Task: estimate the HSE06 hybrid DFT result for the Al_La-Al_La complex in A-type La2O3 (remark: some electrons of Al_La–Al_La(-2) may be the host's own).
Answer: metastable ε(−/2−) − Ev 4.72 eV and metastable Ec − ε(−/2−) 0.59 eV

Task: estimate the r2SCAN meta-GGA result for F on O's site next to P on Si's site in Si2N2O (Cmc21) (remark: some electrons of F_O–P_Si(-4) may be the host's own; F_O–P_Si(-4) may not be converged).
Answer: metastable ε(3−/4−) − Ev 4.89 eV

Q: What does PBE0 give for Si on Al's site next to Zr on Al's site in α-Al2O3 (R-3c)?
A: The metastable ε(0/−) − Ev is 7.79 eV and the metastable ε(−/2−) − Ev is 7.73 eV.

Task: estimate the PBE0 result for B on Si's site next to Si on Hf's site in HfSiO4 (I41/amd).
Answer: metastable ε(+/0) − Ev 0.86 eV

Task: estimate the r2SCAN meta-GGA result for the C_O-Li_i complex in α-quartz SiO2 (remark: the host may rearrange around C_O–Li_i(+3); C_O–Li_i(+3) may not be converged).
Answer: metastable ε(3+/2+) − Ev 0.57 eV

Task: estimate the HSE06 hybrid DFT result for Mg on Hf's site next to S on O's site in monoclinic HfO2 (P21/c) (remark: Mg_Hf–S_O(+6) may not be converged).
Answer: metastable ε(6+/5+) − Ev 2.96 eV and metastable Ec − ε(6+/5+) 2.73 eV

Task: estimate the HSE06 hybrid DFT result for the Ga_Hf-Mg_Hf complex in ordered Hf0.5Zr0.5O2 (No. 7) (alloy in an ordered configuration) (remark: some electrons of Ga_Hf–Mg_Hf(-5) may be the host's own; Ga_Hf–Mg_Hf(-5) may not be converged; the host may rearrange around Ga_Hf–Mg_Hf(-5)).
Answer: metastable ε(4−/5−) − Ev 5.36 eV and metastable Ec − ε(4−/5−) 0.22 eV

Q: What does r2SCAN meta-GGA give for the Al_Ga-C_O complex in β-Ga2O3 (No. 12) (remark: Al_Ga–C_O(+2) has rearranged away from the named sites; the host may rearrange around Al_Ga–C_O(+2))?
A: The metastable ε(3+/2+) − Ev is 1.33 eV and the metastable ε(2+/+) − Ev is 1.69 eV.